Computed values

- Ni₂MoO₆ (space group P4₂/mnm, no. 136): r2SCAN+U unit-cell volume (Z = 2) 180.0 Å³
- CdZn3S4 (space group R3m): GGA-PBEsol unit-cell volume (hexagonal axes, 24 atoms) 491.9 Å³, volume per atom 20.49 Å³
- SrPdP (space group P-6m2, no. 187): r²SCAN unit-cell volume 198.4 Å³, number of formula units Z 3
- YTiMoIr₂ (space group I-4m2, no. 119): r²SCAN unit cell volume (10 atoms) 192.3 Å³
- Zr₂Tc₂C₃ (space group C2/m, no. 12): GGA-PBEsol unit cell volume 174.7 Å³, number of formula units Z 2
- Mo₃GeSi₅ (space group Cm, no. 8): AM05 volume of the conventional unit cell (18 atoms) 241.9 Å³
- Ti2NbAl5 (space group Pmmm): r2SCAN+rVV10 cell volume (8 atoms) 127.1 Å³
- VIrSi (space group P-6m2, no. 187): r²SCAN volume of the conventional unit cell 40.89 Å³, number of formula units Z 1
- 4H-ZnS (space group P63mc): GGA-PBE volume of the unit cell 162.0 Å³, number of formula units Z 4
- rocksalt YS (space group Fm-3m, no. 225): DFT-LDA unit cell volume (8 atoms) 157.6 Å³
- HfZr₂C₂ (space group Immm, no. 71): r²SCAN unit cell volume (10 atoms) 154.4 Å³, volume per atom 15.44 Å³
- AgCdInS₃ (space group Cc, no. 9): r2SCAN+rVV10 volume of the unit cell (Z = 4) 589.0 Å³, volume per atom 24.54 Å³
- LaWN3 (space group Pmc21): WC cell volume (Z = 2) 128.5 Å³
- NbN (space group Fm-3m): GGA-PBE volume of the conventional unit cell (Z = 4) 86.59 Å³
- FeCoP (space group Pnma, no. 62): r²SCAN conventional cell volume (Z = 4) 129.1 Å³
- Sc₄HfNi₅ (space group P4/mmm, no. 123): GGA-PBEsol unit-cell volume 153.5 Å³, number of formula units Z 1